DFT results

CIP (Pmmn, No. 59) | r2SCAN+D3(BJ) | volume of the conventional unit cell 194.3 Å³ | number of formula units Z 2
Nb-Co compound Nb7Co6 (R-3m, No. 166) | DFT (PBEsol) | volume of the unit cell (hexagonal axes, 39 atoms) 538.9 Å³ | volume per atom 13.82 Å³
gallium tin bromide (Ga2SnBr6) (R3, No. 146) | HSE06+D3 | unit cell volume (hexagonal axes, Z = 3) 860.2 Å³
Zr2RhHg (P4/mmm) | DFT-LDA | cell volume V 73.05 Å³ | number of atoms in the cell 4
TlBa2VO6 (Fm-3m) | r2SCAN meta-GGA | conventional cell volume 558.8 Å³ | number of formula units Z 4
H2O10SSb4 (Pca2_1, No. 29) | r2SCAN meta-GGA | unit cell volume 986.0 Å³ | number of atoms in the cell 68
diindium trisulfide (In2S3) (C2/m, No. 12) | PET-OMat-S+D3(BJ) (machine-learned potential) | volume of the conventional unit cell (Z = 4) 455.0 Å³
potassium vanadium iodide (KV2I6) (P-31m, No. 162) | r2SCAN meta-GGA | cell volume V 356.4 Å³ | number of formula units Z 1 | volume per atom 39.60 Å³